r2SCAN run on ThPtSi [I41md] finished: electron occupation of the 6d subshell per thorium atom = 2.7, centroid of the occupied Th 6d PDOS (EF = 0) = -2.72 eV, electron occupation of the 5f subshell per thorium atom = 0.5, centroid of the occupied Th 5f PDOS (EF = 0) = -1.98 eV, electron occupation of the 5d subshell per platinum atom = 8.8, centroid of the occupied Pt 5d PDOS (EF = 0) = -4.08 eV